Task: estimate the r²SCAN result for MgAg2Al2 [C2/m].
Answer: unit-cell volume 174.3 Å³ and number of formula units Z 2

Task: estimate the r²SCAN result for HoPdTl [P-62m].
Answer: cell volume V 195.5 Å³, number of atoms in the cell 9 and volume per atom 21.72 Å³

Q: What does HSE give for HfIr2Pt [Cmmm]?
A: The unit cell volume is 123.0 Å³ and the number of formula units Z is 2.

Q: What does r²SCAN give for GeSi2O6 [C2/c]?
A: The unit cell volume (Z = 4) is 502.9 Å³.

Q: What does r²SCAN give for HgAlCrS4 [Imma]?
A: The unit cell volume (28 atoms) is 547.1 Å³.

Q: What does DFT-LDA give for ZnAg [I41/amd]?
A: The conventional cell volume (Z = 4) is 116.5 Å³.

Task: estimate the GGA-PBEsol result for La2Au3Zn [Pmm2].
Answer: unit cell volume 137.2 Å³ and number of formula units Z 1

Task: estimate the GGA-PBEsol result for NaLiTaNbO6 [R3].
Answer: volume of the conventional unit cell (hexagonal axes) 340.3 Å³, number of atoms in the cell 30 and volume per atom 11.34 Å³